Task: estimate the r2SCAN+rVV10 result for CuTiS2 [R3m] (no spin).
Answer: ρ 4.51 g/cm^3, cohesion energy 4.93 eV/atom and total density of states (TDOS) at E_F 0.511 per eV per atom

Task: estimate the r2SCAN+rVV10 result for trigonal Pt11Te13 [P3m1, trigonal].
Answer: ρ 11.35 g/cm^3, signed distance to the hull of all other phases (positive above) 25 meV/atom, cohesion energy 4.53 eV/atom and total density of states (TDOS) at E_F 0.37 per eV per atom

Task: estimate the r²SCAN result for orthorhombic SiO2 [Imma, orthorhombic].
Answer: ρ 1.67 g/cm^3
Measurements on SiO2 (amorphous, fused quartz glass) find a density of 2.2 g/cm³ (293 K).

Task: estimate the r²SCAN result for cubic TlPaO3 [Fd-3m, cubic].
Answer: ρ 8.43 g/cm^3, signed distance to the hull of all other phases (positive above) 28 meV/atom and cohesion energy 6.32 eV/atom